crystal	symmetry	theory	result
Sr₂Rh₄PtSn₃	P4̄m2, No. 115	r2SCAN meta-GGA	⟨q_Bader⟩(Sr) 1.43 e; ⟨q_Bader⟩(Rh) -0.77 e; ⟨q_Bader⟩(Pt) -0.73 e; ⟨q_Bader⟩(Sn) 0.32 e
KAg₂SbS₄	I4̄2m, No. 121	r2SCAN+rVV10	⟨q_Bader⟩(K) 0.83 e; ⟨q_Bader⟩(Ag) 0.44 e; ⟨q_Bader⟩(Sb) 1.64 e; ⟨q_Bader⟩(S) -0.84 e
Hf₂Al₃	Fdd2, No. 43	r2SCAN meta-GGA	⟨q_Bader⟩(Hf) 0.99 e; ⟨q_Bader⟩(Al) -0.66 e
Cu₂PtGa	P2₁/m, No. 11	r2SCAN meta-GGA	⟨q_Bader⟩(Cu) 0.11 e; ⟨q_Bader⟩(Pt) -0.87 e; ⟨q_Bader⟩(Ga) 0.64 e
Al(OH)₃	P2₁2₁2₁, No. 19	r2SCAN meta-GGA	⟨q_Bader⟩(Al) 2.60 e; ⟨q_Bader⟩(O) -1.48 e; ⟨q_Bader⟩(H) 0.62 e
Pt₅AgZn₆	Cmmm, No. 65	r2SCAN meta-GGA	⟨q_Bader⟩(Pt) -0.72 e; ⟨q_Bader⟩(Ag) -0.07 e; ⟨q_Bader⟩(Zn) 0.61 e
Nb₄OTe₉I₄	C2/c, No. 15	r2SCAN+rVV10	⟨q_Bader⟩(Nb) 1.43 e; ⟨q_Bader⟩(O) -1.31 e; ⟨q_Bader⟩(Te) -0.27 e; ⟨q_Bader⟩(I) -0.50 e
monoclinic NiCo2Se4	C2/m	r2SCAN meta-GGA	⟨q_Bader⟩(Ni) 0.58 e; ⟨q_Bader⟩(Co) 0.57 e; ⟨q_Bader⟩(Se) -0.43 e
BaPd₂Sb	Pmmn, No. 59	r2SCAN+rVV10	⟨q_Bader⟩(Ba) 1.30 e; ⟨q_Bader⟩(Pd) -0.55 e; ⟨q_Bader⟩(Sb) -0.20 e
Zr₂RhZn	Amm2, No. 38	r2SCAN meta-GGA	⟨q_Bader⟩(Zr) 1.46 e; ⟨q_Bader⟩(Rh) -1.78 e; ⟨q_Bader⟩(Zn) -1.14 e
Li₂Mg₆Pd	P3̄m1, No. 164	r2SCAN meta-GGA	⟨q_Bader⟩(Li) 0.83 e; ⟨q_Bader⟩(Pd) -4.01 e
MgSc₂SnO₆	R3, No. 146	r2SCAN meta-GGA	⟨q_Bader⟩(Mg) 1.76 e; ⟨q_Bader⟩(Sc) 2.11 e; ⟨q_Bader⟩(Sn) 2.52 e; ⟨q_Bader⟩(O) -1.42 e
LaZn	Pnma, No. 62	r2SCAN meta-GGA	⟨q_Bader⟩(La) 0.98 e; ⟨q_Bader⟩(Zn) -0.98 e
ZrTaAlC	P3̄m1, No. 164	r2SCAN meta-GGA	⟨q_Bader⟩(Zr) 1.52 e; ⟨q_Bader⟩(Ta) 1.04 e; ⟨q_Bader⟩(Al) -0.48 e; ⟨q_Bader⟩(C) -2.08 e
TaNiAl	Imma, No. 74	r2SCAN meta-GGA	⟨q_Bader⟩(Ta) 0.58 e; ⟨q_Bader⟩(Ni) -1.67 e
K2Na3Pb	R-3m	r2SCAN meta-GGA	⟨q_Bader⟩(K) 0.65 e; ⟨q_Bader⟩(Na) 0.46 e; ⟨q_Bader⟩(Pb) -2.70 e